First-principles data

r2SCAN predicts that Ba₃Pd₄Sb₄ (C2/m, monoclinic) has a total magnetic moment of 0.00 μB/formula unit.
r2SCANh gives La₂O₂(O₂) (C2/m, monoclinic) a total spin moment of 0.00 μB per formula unit.
r2SCAN+U gives MnRhO₃ (Pna2₁, orthorhombic) (remark: the magnetic order is undecided) a net magnetic moment of 4.0 μB/formula unit.
r2SCAN+rVV10 predicts that BiCuPtS3 (P212121) has a magnetic moment per formula unit of 0.00 μB.
r2SCAN predicts that Mg₃Pt₄Au₂Ga₂Bi (I4/mmm, tetragonal) has a total spin moment of 0.00 μB per formula unit.
PBEsol predicts that IrNi4 (I4/m) has a total magnetic moment of 1.35 μB per formula unit.
HSE06 predicts that PbZn2SnN4 (Pmn21) has a magnetic moment of 0.00 μB per formula unit.
PBEsol predicts that LaAgAl2 (R-3m) has a magnetic moment of 0.00 μB/formula unit.
HSE06 predicts that Ba₅Ti₂N₆ (P1̄, triclinic) has a total spin moment per formula unit of 0.00 μB.
r2SCAN+rVV10 gives Ta₂PtSe₆ (Cc, monoclinic) a magnetic moment of 0.00 μB/formula unit.
r2SCAN+U predicts that Na3MoO5 (P42/ncm) (remark: the magnetic order is undecided) has a net magnetic moment per formula unit of 1.00 μB.
WC gives TiTa₂ (Fd3̄m, cubic) (remark: another spin order may be lower) a magnetic moment of 0.77 μB per formula unit.